RbBeAs (space group P63/mmc) by r²SCAN+rVV10 → relative energy of the half-Heusler form 881 meV per atom